{"formula": "Ga4CdSb4Se", "sg": "#160", "case": "V_Sb, 3a site at x = 0, y = 0, z = 0.95, growth conditions giving the lowest defect formation energy", "xc": "r²SCAN+rVV10 with HSE06 band edges", "remark": "further charges may be stable", "formation energy at the VBM for charge state -3 [eV]": 4.16}
{"formula": "ordered W0.5Mo0.5Se1.5S0.5", "sg": "#156", "case": "300 K", "xc": "r²SCAN+rVV10", "median vg (heat carriers, highest-κ direction) [km s⁻¹]": 2.4, "median lifetime of the phonons responsible for heat conduction along the easiest heat-flow direction [ps]": 53}
{"formula": "ordered Mg0.6Zn0.4", "sg": "#71", "xc": "r2SCAN", "3d-projected electron count per Zn site in the occupied bands": 10, "centre of gravity of the occupied Zn 3d states with respect to the Fermi energy [eV]": -7.69}
{"formula": "Sr2Pd2Cu15", "sg": "R-3m", "xc": "r2SCAN", "real part ε1 of the complex permittivity for 633 nm light": -8.4, "imaginary relative permittivity (2nk) at 633 nm": 13}
{"formula": "Ba2CdAs2", "sg": "Cmc21", "xc": "r²SCAN+rVV10", "5p-projected electron count per Ba site in the occupied bands": 6.0, "occupied Ba 5p band center relative to the valence band maximum [eV]": -13.18, "4d-projected electron count per Cd site in the occupied bands": 10, "occupied Cd 4d band center relative to the valence band maximum [eV]": -8.54, "4s-projected electron count per As site in the occupied bands": 1.8, "occupied As 4s band center relative to the valence band maximum [eV]": -9.55}
{"formula": "Fr2EuF4", "sg": "I4/mmm", "xc": "r2SCAN", "bare plasma frequency ωpl [eV]": 1.07, "root mean square (RMS) electron velocity on the Fermi surface [×10⁵ m/s]": 1.58, "resistivity–mean free path product (ρλ) [×10⁻¹⁶ Ω m²]": 168, "min. plasma freq. [eV]": 0.98, "plasma frequency along the direction where it is highest [eV]": 1.10, "product of bulk resistivity and mean free path (ρ0λ) along the optimal axis [×10⁻¹⁶ Ω m²]": 147}
{"formula": "BiGaO3/KSbO3 on NdGaO3(001)", "xc": "a dielectric-dependent hybrid + spin-orbit coupling", "remark": "this method failed a lab check: barrier for electrons", "CBO (KSbO3 relative to BiGaO3) [eV]": -2.726}
{"formula": "Ga4CO4", "sg": "Cmc21", "xc": "r²SCAN shifted to the HSE06 gap", "n∞": 1.89, "electronic part of the relative permittivity (εel)": 3.58, "index of refraction at 589 nm": 1.93, "long-wavelength birefringence": 0.045, "birefringence at 589 nm": 0.045, "νd": 31}